1. monoclinic Ca$_{2}$NiAg$_{2}$Zn$_{4}$ [Cm]: PET-OMat, quasi-harmonic to first order, at constant pressure (on a structure that the potential relaxed and DFT didn't) heat capacity at constant pressure at 300 K by a learned potential 225.0 J/(mol K)
2. tetragonal SrPd$_{2}$Si$_{2}$ [I4/mmm]: GGA-PBEsol lowest optical phonon at the zone centre (negative if imaginary) 104.3 cm⁻¹, mean linear thermal expansion coefficient at 300 K 13.62 10⁻⁶/K, mean Grüneisen parameter at 300 K 1.942, heat capacity at constant pressure at 300 K 120.65 J/(mol K), entropy at 298.15 K 165.85 J/(mol K)